Formula & Symmetry & Functional & Result \\
\hline
La$_{2}$AlSe$_{5}$ & C2/m & r2SCAN+rVV10 & ρ 5.36 g/cm3; energy relative to the most stable decomposition products 19 meV per atom; cohesive energy of the solid 5.02 eV atom⁻¹ \\
FeGeF$_{7}$ & C222$_{1}$ & r2SCAN+U+rVV10 & ρ 4.28 g/cm3; energy relative to the most stable decomposition products 18 meV per atom \\